{"compound": "LuNb6Cl18", "space_group": "R-3", "system": "(10-14) surface, ending in Cl over Cl, Cl, Cl, Nb and Cl, from the bulk band edges", "method": "HSE06", "surface electron affinity [eV]": 5.39}
{"compound": "olivine magnesium orthogermanate", "system": "free holes", "method": "r2SCAN with spin–orbit coupling", "Seebeck coefficient at 300 K (doping 1e+18 per cm³) [μV/K]": 654, "Seebeck coefficient at 300 K (doping 1e+19 per cm³) [μV/K]": 457, "Seebeck coefficient at 300 K (doping 1e+20 per cm³) [μV/K]": 267, "Seebeck coefficient at 300 K (doping 1e+21 per cm³) [μV/K]": 112}
{"compound": "monoclinic TiVO4", "space_group": "Cm", "method": "r2SCAN+U", "hole mass (along b) [m_e]": 1.8, "hole mass (at 10° from the normal to the bc plane) [m_e]": 5.8, "hole mass (at 10° from c) [m_e]": 40}
{"compound": "film of cubic Sc4C3(110) on tetragonal InGaAs2(100) [zincblende (110)]", "method": "r2SCAN+rVV10 with HSE06 band edges", "valence offset (film less substrate) [eV]": 0.83, "conduction offset (film less substrate) [eV]": 1.24}
{"compound": "orthorhombic C5H4BrNO", "space_group": "Pna2_1", "method": "r2SCAN+rVV10", "energy above hull [meV/atom]": 320, "cohesive energy [eV/atom]": 4.90, "density [g/cm³]": 2.08}
{"compound": "monoclinic Ba3Ga2Se6", "space_group": "C2/c", "method": "r2SCAN+rVV10", "nearest neighbours (Ga–Se) [Å]": 2.37, "nearest neighbours (Ba–Se) [Å]": 3.23}
{"compound": "monoclinic RbBiBr4", "space_group": "C2/c", "method": "r2SCAN+rVV10", "distance to the next valence band [eV]": 0.16}
{"compound": "orthorhombic Ca2Ag4Ga5", "space_group": "Immm", "method": "r2SCAN", "plasma frequency [eV]": 4.27, "rms Fermi velocity [×10⁵ m/s]": 6.62, "resistivity times mean free path [×10⁻¹⁶ Ω m²]": 20.0, "lowest plasma frequency [eV]": 2.97, "highest plasma frequency [eV]": 5.22, "resistivity times mean free path along best axis [×10⁻¹⁶ Ω m²]": 13.8}
{"compound": "Ruddlesden–Popper Li2SrNb2O7", "space_group": "I4/mmm", "method": "HSE06", "electronic permittivity": 4.40, "refractive index": 2.10, "birefringence": 0.090, "reflectance below the gap": 0.126, "electronic polarisability [Å³ per formula unit]": 17.9}
{"compound": "monoclinic MnGeOSe", "space_group": "P2_1/c", "method": "r2SCAN", "energy above hull [meV/atom]": 176, "cohesive energy [eV/atom]": 4.10, "density [g/cm³]": 4.87}
{"compound": "Ba2SbO2SBr", "space_group": "P21/m", "method": "HSE06", "calculated band gap [eV]": 3.59}
{"compound": "triclinic NaPuSn2Cl8", "space_group": "P-1", "method": "r2SCAN+U", "net moment [μB/atom]": 0.42}
{"compound": "rhombohedral Mg2InVO6", "space_group": "R3", "system": "neutral vanadium antisite on the In site, 40-atom simulation cell", "method": "PBEsol", "mean outward shift of the defect site's first shell of neighbours [Å]": -0.345, "largest shift of a host atom [Å]": 0.352}
{"compound": "cubic CuIn5Se8", "space_group": "F-43m", "system": "300 K", "method": "r2SCAN+rVV10", "median free path (heat carriers) [nm]": 81, "median speed (heat carriers) [km/s]": 2.2, "median lifetime (heat carriers) [ps]": 36}
{"compound": "monoclinic Rh2Pt8Zn", "space_group": "C2/m", "method": "r2SCAN with spin–orbit coupling", "spin magnetisation [T]": 0.11}
{"compound": "distorted trirutile CrTa2O6", "method": "r2SCAN+U", "energy of formation [eV/atom]": -2.91}
{"compound": "LaBN2", "space_group": "R-3c", "method": "r2SCAN", "field gradient Vzz (La) [×10²¹ V/m²]": 21.7, "field gradient's asymmetry (La)": 0.29, "quadrupole coupling size (La) [MHz]": 108, "highest NQR line (La) [MHz]": 23.0, "field gradient Vzz (B) [×10²¹ V/m²]": 2.69, "field gradient's asymmetry (B)": 0.05}
{"compound": "rhombohedral La6TeO12", "space_group": "R-3", "method": "r2SCAN", "bulk modulus [GPa]": 129}
{"compound": "tetragonal Ta3WMo2", "space_group": "P4/mmm", "method": "r2SCAN", "mean Bader charge (Ta) [e]": 0.61, "mean Bader charge (W) [e]": -0.73, "mean Bader charge (Mo) [e]": -0.55}
{"compound": "tetragonal Li2AgSn2", "space_group": "I4_1/amd", "method": "r2SCAN", "reflectance (450 nm) [%]": 45, "reflectance (550 nm) [%]": 33, "reflectance (633 nm) [%]": 36, "reflectance (650 nm) [%]": 37}
{"compound": "orthorhombic Rh2IrGa4", "space_group": "Cmmm", "method": "r2SCAN", "interband ε2 (3 eV)": 10, "interband ε2 (5 eV)": 7.1}
{"compound": "orthorhombic GdScWO6", "space_group": "Pna2_1", "method": "r2SCAN", "calculated band gap [eV]": 3.77}
{"compound": "cubic CoSi2(111)/tetragonal MoO2(101) interface", "method": "r2SCAN+rVV10", "work of separation [J/m²]": 1.97, "shortest distance across [Å]": 1.68}
{"compound": "tetragonal Cu15Zn4Si", "space_group": "P4/mmm", "method": "r2SCAN", "width of hyperbolic range [eV]": 0.00, "mean interband ε2 from 800 to 2500 nm": 21}